| formula | space group | case | expt. | functional | remark | static dielectric constant |
|---|---|---|---|---|---|---|
| RbYTe2 | P-3m1 | - | - | GGA-PBEsol | - | 13 |
| Ba(PF₆)F | P1̄ | - | - | r²SCAN | - | 7 |
| SrCaZr₂O₆ | Pmc2₁ | - | - | GGA-PBEsol | - | 38 |
| GePO3F | P21/c | - | - | r2SCAN and r2SCAN+rVV10 | - | 6 |
| BaMoN₃ | C2/m | - | - | r²SCAN | - | 34 |
| CsVOBrCl₃ | P1 | (100) biaxial strain, ε = +2% | - | r²SCAN | doubtful | 6 |
| Sr4MgSi2N6 | Fddd | - | - | r²SCAN | - | 18 |
| NbS₂Cl₂ | C2/m | - | - | r2SCAN and r2SCAN+rVV10 | - | 6 |
| BaGa2Ge2O8 | P21/c | - | static permittivity 7 (P21/a, ceramic, at ~13 GHz, 98% dense) | r2SCANh | - | 7 |
| HgMoO4 | C2/c | +1.6% uniaxial strain along [100] | - | GGA-PBEsol | - | 14 |
| BaTiS4 | C2/c | - | - | r2SCAN and r2SCAN+rVV10 | - | 11 |
| HgGa₂Se₂ | R3̄m | - | - | r2SCAN and r2SCAN+rVV10 | - | 9 |
| chalcopyrite MgSiAs2 | I-42d | - | - | r²SCAN | - | 11 |
| ZnSiPSb | Cc | - | - | GGA-PBEsol | doubtful | 16 |
| Ca(VO)2(PO4)2 | Fdd2 | - | - | r2SCAN+U and HSE06 | - | 12 |
| α-NbO2 | I41/a | - | static permittivity 28 (low-temperature phase (distorted rutile), in the basal plane, 298 K, IR reflectance oscillator fit) | RPBE | - | 35 |